First-principles data

Compound  Space group  Theory  Result  measured
Ni₁₂V₃Zn  P4/mmm  r2SCAN  E_hull 24 meV/atom; cohesive energy 4.65 eV/atom; density of states at the Fermi level 0.62 per eV per atom; unrenormalised electronic heat capacity coefficient 23.4 mJ/(mol K²); ρ 8.78 g/cm³  -
CuNiSe₄  P2₁/c  r2SCAN  E_hull 0.0 meV/atom; cohesive energy 3.34 eV/atom; density of states at the Fermi level 0.34 per eV per atom; unrenormalised electronic heat capacity coefficient 4.80 mJ/(mol K²); ρ 6.51 g/cm³  -
AsBi₂Sc₂Sr₂  I4/mmm  r2SCAN+rVV10  E_hull 82 meV/atom; cohesive energy 4.02 eV/atom; density of states at the Fermi level 0.74 per eV per atom; unrenormalised electronic heat capacity coefficient 12.18 mJ/(mol K²); ρ 5.79 g/cm³; formation energy with SOC -1.075 eV/atom  -
Ni3Pt  Cmmm  r2SCAN  E_hull 13 meV/atom; cohesive energy 4.99 eV/atom; density of states at the Fermi level 1.22 per eV per atom; unrenormalised electronic heat capacity coefficient 11.48 mJ/(mol K²); ρ 12.97 g/cm³; formation energy with SOC -0.073 eV/atom  -
Ag3Zn2Al  P4/mmm  r2SCAN  E_hull 29 meV/atom; cohesive energy 2.55 eV/atom; density of states at the Fermi level 0.20 per eV per atom; unrenormalised electronic heat capacity coefficient 2.88 mJ/(mol K²); ρ 8.51 g/cm³  -
Ga₂Y₃Zn₄  C2/m  r2SCAN  E_hull 19 meV/atom; cohesive energy 3.24 eV/atom; density of states at the Fermi level 0.57 per eV per atom; unrenormalised electronic heat capacity coefficient 11.97 mJ/(mol K²); ρ 6.14 g/cm³  -
AlAu₂BaGa  P4/nmm  r2SCAN  E_hull 54 meV/atom; cohesive energy 3.70 eV/atom; density of states at the Fermi level 0.57 per eV per atom; unrenormalised electronic heat capacity coefficient 6.80 mJ/(mol K²); ρ 9.14 g/cm³; formation energy with SOC -0.654 eV/atom  -
4Hb-S₂Ta  -  r2SCAN+rVV10  E_hull 0.0 meV/atom; density of states at the Fermi level 0.41 per eV per atom; unrenormalised electronic heat capacity coefficient 2.88 mJ/(mol K²); ρ 7.01 g/cm³; formation energy with SOC -1.200 eV/atom  S2Ta (1T, P-3m1): Sommerfeld coefficient = 2.7 mJ/(mol K²) (quenched with excess S; low-temperature points deviate upward, low-temperature heat capacity); S2Ta (phase not stated): formation enthalpy = -354 kJ/mol (298.15 K); S2Ta (β, hexagonal): density = 7.05 g/cm³
CoGa₅Sc₆  Cmmm  r2SCAN  E_hull 19 meV/atom; cohesive energy 4.20 eV/atom; density of states at the Fermi level 0.45 per eV per atom; unrenormalised electronic heat capacity coefficient 12.7 mJ/(mol K²); ρ 5.14 g/cm³  -
AlCu₁₁La  C2/m  r2SCAN  E_hull 40 meV/atom; cohesive energy 3.98 eV/atom; density of states at the Fermi level 0.33 per eV per atom; unrenormalised electronic heat capacity coefficient 10.3 mJ/(mol K²); ρ 8.11 g/cm³  -
CaLa2Pd4Al3  P-4m2  r2SCAN  E_hull 77 meV/atom; cohesive energy 4.49 eV/atom; density of states at the Fermi level 0.73 per eV per atom; unrenormalised electronic heat capacity coefficient 17.2 mJ/(mol K²); ρ 6.44 g/cm³  -
L21 InPd₂Sc  -  r2SCAN  E_hull 0.0 meV/atom; cohesive energy 4.54 eV/atom; density of states at the Fermi level 0.48 per eV per atom; unrenormalised electronic heat capacity coefficient 4.48 mJ/(mol K²); ρ 8.88 g/cm³  -
Ru₂V₅W  I4/mmm  r2SCAN  E_hull 17 meV/atom; cohesive energy 5.79 eV/atom; density of states at the Fermi level 0.62 per eV per atom; unrenormalised electronic heat capacity coefficient 11.76 mJ/(mol K²); ρ 9.82 g/cm³; formation energy with SOC -0.300 eV/atom  -
Al₁₆Mg₁₃  I4̄3m  r2SCAN  E_hull 45 meV/atom; cohesive energy 2.72 eV/atom; density of states at the Fermi level 0.40 per eV per atom; unrenormalised electronic heat capacity coefficient 27.5 mJ/(mol K²); ρ 2.23 g/cm³  -
AgCuO₈S₂  C2/m  r2SCAN  E_hull 11 meV/atom; cohesive energy 4.06 eV/atom; density of states at the Fermi level 0.08 per eV per atom; unrenormalised electronic heat capacity coefficient 2.3 mJ/(mol K²); ρ 4.18 g/cm³  -
AlPt₂SiY  P4/nmm  r2SCAN  E_hull 4 meV/atom; cohesive energy 5.97 eV/atom; density of states at the Fermi level 0.52 per eV per atom; unrenormalised electronic heat capacity coefficient 6.15 mJ/(mol K²); ρ 10.04 g/cm³; formation energy with SOC -1.209 eV/atom  -
AlFe₈Zr₃  P3m1  r2SCAN  E_hull 30 meV/atom; cohesive energy 5.01 eV/atom; density of states at the Fermi level 0.47 per eV per atom; unrenormalised electronic heat capacity coefficient 13.3 mJ/(mol K²); ρ 7.20 g/cm³  -
MnPt₄  I4/m  r2SCAN  E_hull 68 meV/atom; cohesive energy 5.54 eV/atom; density of states at the Fermi level 1.09 per eV per atom; unrenormalised electronic heat capacity coefficient 12.85 mJ/(mol K²); ρ 18.35 g/cm³; formation energy with SOC -0.341 eV/atom  -
YGaGe  P3m1  r2SCAN  E_hull 5 meV/atom; cohesive energy 4.34 eV/atom; density of states at the Fermi level 0.13 per eV per atom; unrenormalised electronic heat capacity coefficient 0.93 mJ/(mol K²); ρ 6.09 g/cm³  -
BaHfNbO₆Sr  F4̄3m  r2SCAN  E_hull 54 meV/atom; cohesive energy 6.70 eV/atom; density of states at the Fermi level 0.24 per eV per atom; unrenormalised electronic heat capacity coefficient 5.6 mJ/(mol K²); ρ 7.09 g/cm³; formation energy with SOC -3.329 eV/atom  -
Au₇La₃Si₄  C2/m  r2SCAN  E_hull 75 meV/atom; cohesive energy 4.53 eV/atom; density of states at the Fermi level 0.37 per eV per atom; unrenormalised electronic heat capacity coefficient 12.2 mJ/(mol K²); ρ 11.18 g/cm³; formation energy with SOC -0.665 eV/atom  -
As₄HfLa₂Rh₃  P4̄m2  r2SCAN  E_hull 121 meV/atom; cohesive energy 5.30 eV/atom; density of states at the Fermi level 0.28 per eV per atom; unrenormalised electronic heat capacity coefficient 6.7 mJ/(mol K²); ρ 8.99 g/cm³; formation energy with SOC -1.100 eV/atom  -
Al₃La₅Sr  P6₃/mcm  r2SCAN  E_hull 58 meV/atom; cohesive energy 3.84 eV/atom; density of states at the Fermi level 0.95 per eV per atom; unrenormalised electronic heat capacity coefficient 20.16 mJ/(mol K²); ρ 5.10 g/cm³  -
As₇Co₁₂Sc₂  P6̄  r2SCAN  E_hull 48 meV/atom; cohesive energy 4.40 eV/atom; density of states at the Fermi level 0.37 per eV per atom; unrenormalised electronic heat capacity coefficient 18.3 mJ/(mol K²); ρ 8.14 g/cm³  -
Mg3RhAg2In3  P-62m  r2SCAN  E_hull 18 meV/atom; cohesive energy 2.89 eV/atom; density of states at the Fermi level 0.28 per eV per atom; unrenormalised electronic heat capacity coefficient 5.85 mJ/(mol K²); ρ 7.00 g/cm³  -
GeHfSc₃Si₇  Pmm2  r2SCAN  E_hull 52 meV/atom; cohesive energy 5.11 eV/atom; density of states at the Fermi level 0.29 per eV per atom; unrenormalised electronic heat capacity coefficient 8.3 mJ/(mol K²); ρ 4.80 g/cm³; formation energy with SOC -0.530 eV/atom  -
Ag₂LaMg₁₀  Fmmm  r2SCAN  E_hull 9 meV/atom; cohesive energy 2.19 eV/atom; density of states at the Fermi level 0.49 per eV per atom; unrenormalised electronic heat capacity coefficient 14.9 mJ/(mol K²); ρ 3.37 g/cm³  -
Zr3Cu4Sn2  P-62m  r2SCAN  E_hull 66 meV/atom; cohesive energy 4.66 eV/atom; density of states at the Fermi level 0.44 per eV per atom; unrenormalised electronic heat capacity coefficient 9.36 mJ/(mol K²); ρ 7.99 g/cm³; formation energy with SOC -0.314 eV/atom  -
Ca2CuSi3  Fmmm  r2SCAN  E_hull 0.0 meV/atom; cohesive energy 4.25 eV/atom; density of states at the Fermi level 0.13 per eV per atom; unrenormalised electronic heat capacity coefficient 1.86 mJ/(mol K²); ρ 3.12 g/cm³  -
Ge₄Ir₃Ni  Pm  r2SCAN  E_hull 0.0 meV/atom; cohesive energy 5.53 eV/atom; density of states at the Fermi level 0.31 per eV per atom; unrenormalised electronic heat capacity coefficient 5.76 mJ/(mol K²); ρ 12.72 g/cm³; formation energy with SOC -0.321 eV/atom  -
CN₂S₃Sc₆  C2/m  r2SCAN  E_hull 29 meV/atom; cohesive energy 6.13 eV/atom; density of states at the Fermi level 0.29 per eV per atom; unrenormalised electronic heat capacity coefficient 8.3 mJ/(mol K²); ρ 3.85 g/cm³  -
Rb2PdPu3O12  C2/m  r2SCAN  E_hull 100 meV/atom; cohesive energy 4.92 eV/atom; density of states at the Fermi level 0.06 per eV per atom; unrenormalised electronic heat capacity coefficient 2.5 mJ/(mol K²); ρ 6.44 g/cm³; formation energy with SOC -2.265 eV/atom  -